First-principles data

DFT (r2SCAN) predicts that WNi₂Si₃ (Pmc2₁, orthorhombic) has a plasma frequency of 3.64 eV, a rms Fermi velocity of 5.63 ×10⁵ m/s, a resistivity times mean free path of 22.1 ×10⁻¹⁶ Ω m², a lowest plasma frequency of 1.58 eV, a highest plasma frequency of 4.55 eV and a resistivity times mean free path along best axis of 15.2 ×10⁻¹⁶ Ω m². r2SCAN+rVV10 gives InTiTe₂ (R3m, rhombohedral) a plasma frequency of 1.20 eV, a rms Fermi velocity of 3.56 ×10⁵ m/s, a resistivity times mean free path of 139 ×10⁻¹⁶ Ω m², a lowest plasma frequency of 1.14 eV, a highest plasma frequency of 1.31 eV and a resistivity times mean free path along best axis of 126 ×10⁻¹⁶ Ω m². DFT (r2SCAN) predicts that Y₂FeRh₂Ir₂B₄ (Fmmm, orthorhombic) has a plasma frequency of 2.83 eV, a rms Fermi velocity of 4.90 ×10⁵ m/s, a resistivity times mean free path of 30.9 ×10⁻¹⁶ Ω m², a lowest plasma frequency of 2.66 eV, a highest plasma frequency of 2.91 eV and a resistivity times mean free path along best axis of 28.7 ×10⁻¹⁶ Ω m². DFT (r2SCAN) gives MgTaRhIr (F4̄3m, cubic) a plasma frequency of 4.57 eV, a rms Fermi velocity of 4.06 ×10⁵ m/s and a resistivity times mean free path of 10.2 ×10⁻¹⁶ Ω m². r2SCAN+rVV10 predicts that TlU₂Se₆ (Immm, orthorhombic) has a plasma frequency of 3.55 eV, a rms Fermi velocity of 10.7 ×10⁵ m/s, a resistivity times mean free path of 42.7 ×10⁻¹⁶ Ω m², a lowest plasma frequency of 0.05 eV, a highest plasma frequency of 6.15 eV and a resistivity times mean free path along best axis of 14.3 ×10⁻¹⁶ Ω m². DFT (r2SCAN) gives beta-MgPd₃ a plasma frequency of 5.98 eV, a rms Fermi velocity of 4.78 ×10⁵ m/s and a resistivity times mean free path of 8.32 ×10⁻¹⁶ Ω m². DFT (r2SCAN) predicts that La₃Cu₄P₄O₂ (I4/mmm, tetragonal) has a plasma frequency of 2.69 eV, a rms Fermi velocity of 4.10 ×10⁵ m/s, a resistivity times mean free path of 33.5 ×10⁻¹⁶ Ω m², a lowest plasma frequency of 0.97 eV, a highest plasma frequency of 3.22 eV and a resistivity times mean free path along best axis of 24.4 ×10⁻¹⁶ Ω m². DFT (r2SCAN) gives PdPt₂Au₈ (C2/m, monoclinic) a plasma frequency of 5.37 eV, a rms Fermi velocity of 8.17 ×10⁵ m/s, a resistivity times mean free path of 15.0 ×10⁻¹⁶ Ω m², a lowest plasma frequency of 4.85 eV, a highest plasma frequency of 6.15 eV and a resistivity times mean free path along best axis of 12.1 ×10⁻¹⁶ Ω m².